{"formula": "BaZnBiAs", "sg": "No. 139", "case": "(1 1 4) facet", "xc": "r2SCAN", "surface energy [J/m²]": 0.53}
{"formula": "HfZr₂C₃", "sg": "No. 12", "case": "(1 3 1) facet", "xc": "r2SCAN", "surface energy [J/m²]": 1.77}
{"formula": "Dy2Cr2Fe12Al3", "sg": "R-3m", "case": "(01-15) surface", "xc": "r2SCAN", "surface energy [J/m²]": 1.89}
{"formula": "weberite-type Na₂Te₂O₇", "case": "(0 1 0) facet", "xc": "r2SCAN", "surface energy [J/m²]": 0.94}
{"formula": "Mg₃Nb₂O₈", "sg": "No. 12", "case": "(1 1 1) facet", "xc": "r2SCAN", "surface energy [J/m²]": 1.04}
{"formula": "Ta₄Mo₃", "sg": "No. 12", "case": "(1 0 0) facet, 15.2 Å film", "xc": "optB86b-vdW", "remark": "doubtful: it includes the strain energy of another functional's geometry", "surface energy [J/m²]": 3.23}
{"formula": "HfZrTi₂N₄", "sg": "No. 99", "case": "(1 1 0) facet, 4.4 Å film", "xc": "PBEsol", "surface energy [J/m²]": 1.56}
{"formula": "MnFeSn₄", "sg": "No. 97", "case": "(1 0 0) facet, 12.9 Å film", "xc": "HISS", "remark": "doubtful: it includes the strain energy of another functional's geometry", "surface energy [J/m²]": 0.81}
{"formula": "CsGaBiH", "sg": "No. 156", "case": "(112̄0) facet, 9.1 Å film", "xc": "HISS", "remark": "doubtful: it includes the strain energy of another functional's geometry", "surface energy [J/m²]": 0.31}
{"formula": "PtCu₂", "sg": "No. 141", "case": "(0 0 1) facet, 11.1 Å film", "xc": "MEAM (force field)", "surface energy [J/m²]": 2.01}
{"formula": "Sc₄ZrNi₅", "sg": "No. 123", "case": "(1 1 0) facet, 8.8 Å film", "xc": "optPBE-vdW", "remark": "doubtful: it includes the strain energy of another functional's geometry", "surface energy [J/m²]": 1.39}
{"formula": "Hf₃Zr₆N", "sg": "No. 36", "case": "(1 1 0) facet, 8.3 Å film", "xc": "r2SCAN", "surface energy [J/m²]": 1.87}
{"formula": "Sr₃(BO₃)As", "sg": "No. 194", "case": "(0001) facet, terminated by half a plane of As over Sr", "xc": "r2SCAN", "surface energy [J/m²]": 1.19}
{"formula": "YThBeAl₂Si₃", "sg": "No. 156", "case": "(0001) facet", "xc": "LDA", "surface energy [J/m²]": 1.06}
{"formula": "Hg₂In₄Sn₂SeS₁₁", "sg": "No. 12", "case": "(0 1 0) facet", "xc": "r2SCAN+rVV10", "surface energy [J/m²]": 0.51}
{"formula": "palmierite-type Ba₃Nb₂O₈", "case": "(011̄5) facet, terminated by O over 2 O", "xc": "r2SCAN", "surface energy [J/m²]": 0.60}
{"formula": "double perovskite Ba2MnWO6", "sg": "Fm-3m", "case": "(111) surface, ending in half a plane of Mn over BaO3", "xc": "r2SCAN+U", "surface energy [J/m²]": 1.05}
{"formula": "Cd₃SSe₂", "sg": "No. 186", "case": "(101̄0) facet, 3.7 Å film", "xc": "PBEsol", "surface energy [J/m²]": 0.28}
{"formula": "La₃CS₂", "sg": "No. 70", "case": "(0 1 0) facet", "xc": "r2SCAN", "surface energy [J/m²]": 0.63}
{"formula": "Pr₂NiSn₆", "sg": "No. 65", "case": "(0 6 1) facet, no spin", "xc": "r2SCAN", "surface energy [J/m²]": 0.87}
{"formula": "Ba₄Mg₅La", "sg": "No. 123", "case": "(1 1 0) facet, 11.8 Å film", "xc": "r2SCAN", "surface energy [J/m²]": 0.48}
{"formula": "HfTi2C2", "sg": "R-3m", "case": "(0001) surface", "xc": "r2SCAN", "surface energy [J/m²]": 1.79}
{"formula": "NaSr₂SbO", "sg": "No. 123", "case": "(1 1 2) facet", "xc": "r2SCAN+rVV10", "surface energy [J/m²]": 0.89}
{"formula": "NaTlS₃", "sg": "No. 8", "case": "(1 1 1) facet", "xc": "r2SCAN+rVV10", "surface energy [J/m²]": 0.33}